First-principles data

Calculations on MgNbNi2 [Fm-3m] with r²SCAN yield a states at the Fermi level of 0.94 per eV per atom.